Computed values

crystal	space group	method	result
YPd$_{2}$Ge$_{2}$	I4/mmm, #139	WC	volume of the unit cell 179.3 Å³; number of formula units Z 2
cubic SrSnO$_{3}$	-	WC	volume of the unit cell 68.37 Å³; number of atoms in the cell 5
W2TaB2	P4/mbm	SevenNet-0 (machine-learned potential)	volume of the unit cell 120.8 Å³; number of formula units Z 2; volume per atom 12.08 Å³
Zn$_{2}$PtAg	P4/mmm, #123	HSE	volume of the unit cell (Z = 1) 60.99 Å³; volume per atom 15.25 Å³
WGeO4	Pnna	GGA-PBE	volume of the unit cell 328.4 Å³; number of atoms in the cell 24
Na2LaYO4	C2/m	GGA-PBE	volume of the unit cell (Z = 2) 246.7 Å³
VPd6In	P4/mmm	rVV10	volume of the unit cell 127.2 Å³; number of atoms in the cell 8
MgPtSi	P4/nmm, #129	OFR2	volume of the unit cell 101.3 Å³; number of atoms in the cell 6
Ni2Se3S	C2/m	r2SCAN+D3(BJ)	volume of the unit cell (24 atoms) 411.9 Å³; volume per atom 17.16 Å³
K$_{3}$Sb	P6$_{3}$/mmc, #194	PET-OMAD-S (machine-learned potential)	volume of the unit cell (8 atoms) 333.3 Å³
Sr$_{2}$CuGe$_{2}$	C2/m, #12	PET-OMat-S (machine-learned potential)	volume of the unit cell (20 atoms) 517.1 Å³
VTa$_{2}$C$_{3}$	P$\bar{3}$m1, #164	GGA-PBEsol	volume of the unit cell 123.3 Å³; number of formula units Z 2